First-principles data

Within r2SCAN meta-GGA, TiTa2AgZnSn2Ge in P4 is found to have a unit cell volume (Z = 10) of 1509 Å³.
rhombohedral HfTa$_3$C$_4$ in R-3m, no. 166 was studied in r2SCAN meta-GGA, where its unit cell volume (hexagonal axes) equals 273.8 Å³ and its number of formula units Z equals 3.